DFT results

We ran r²SCAN+rVV10 on orthorhombic Sn4AuRb3 (Pmmn, orthorhombic) and found that its unit-cell volume is 615.2 Å³ and its number of formula units Z is 2.
When cubic V3Te (Pm-3m, cubic) is calculated with LDA, the conventional cell volume (4 atoms) is 57.25 Å³.